Crystal  Space group  System  Functional  Remark  Result
Y2MgTe4  No. 12  -  r²SCAN with spin–orbit coupling  -  valence spin splitting 0.00 meV; valence spin splitting coefficient α 0.00 eV Å; conduction spin splitting 0.00 meV; conduction spin splitting coefficient α 0.00 eV Å
K4FeP2S8  No. 2  -  r²SCAN+rVV10  -  magnetisation 0.061 T
Ba2SnOS3  No. 71  -  PBEsol  -  volume 23.7 Å³/atom
interface of β-Al0.5In0.25Ga1.25O3 with β-(Al0.125Ga0.875)2O3 grown on β-(Al0.125Ga0.875)2O3(−201)  -  -  a dielectric-dependent hybrid with spin–orbit coupling  this method failed a lab check: barrier for holes  hole barrier from the first layer into the second 0.159 eV
amorphous germanium-arsenic-tellurium-sulfur (11 at.% Ge, 30 at.% As, 43 at.% Te and 16 at.% S)  -  -  r²SCAN+rVV10  a learned potential made the glass; this method failed its lab check; its conductivities tend to be low  Allen-Feldman thermal conductivity (100 K) 0.120 W/(m K); Allen-Feldman thermal conductivity (150 K) 0.126 W/(m K); Allen-Feldman thermal conductivity (200 K) 0.128 W/(m K); Allen-Feldman thermal conductivity (250 K) 0.129 W/(m K); Allen-Feldman thermal conductivity (400 K) 0.130 W/(m K); Allen-Feldman thermal conductivity (500 K) 0.131 W/(m K)
Fe11Co2Pt3  Pm-3m  -  r2SCAN  -  largest atomic moment 3.16 μB; magnetisation 2.20 T; size of the spin polarisation at Fermi level 56 %; lead of parallel spins over the best other order 93 meV per magnetic atom
AgGa15As15I  Cm  no spin  r²SCANh  -  volume 23.3 Å³/atom
Pr3Tl  No. 221  -  r2SCAN  -  states at the Fermi level 1.01 per eV per atom
(100)-oriented La2Ni4AlSi3 surface  No. 115  without spin polarization  r2SCAN  -  surface energy 1.47 J/m2
bismuth metasilicate (Bi2SiO5)  No. 36  strained +1.2% in shear between [001] and [010]  PBEsol  without LO-TO splitting  top optical phonon 1005 cm-1
KAg2(SeO3)2  No. 2  -  r2SCAN  -  electron mass (at 10° from the normal to the ab plane) 9.2 m_e; electron mass (at 19° from the normal to the ac plane) 21 m_e; electron mass (at 10° from a) 48 m_e
kurnakovite (MgB3O3(OH)5·5H2O)  -  -  r²SCAN+rVV10  -  electron density of states mass 0.55 m_e; effective density of conduction states at 300 K 1e+19 per cm³; distance to the next conduction band 1.54 eV; hole mass 13 m_e; hole density of states mass 12 m_e; effective density of valence states at 300 K 1e+21 per cm³
RuNi3Cu4  No. 35  -  PBEsol  -  energy of formation 0.13 eV/atom
half-Heusler TiIrAs  F-43m  at 300 K  r2SCAN  -  frequency below which heat is carried (50%) 72 cm-1; frequency below which heat is carried (90%) 137 cm-1
Ti2Ru5SiB2  No. 127  -  r2SCAN  -  field gradient Vzz (Ti) -2.15 ×10²¹ V/m²; field gradient's asymmetry (Ti) 0.92; quadrupole coupling size (Ti) 12.9 MHz; highest NQR line (Ti) 2.51 MHz; field gradient Vzz (Si) 2.60 ×10²¹ V/m²; field gradient's asymmetry (Si) 0.00
(001)-oriented LaCoGe2 surface  No. 63  8.4 Å thick  LDA  -  work function 3.98 eV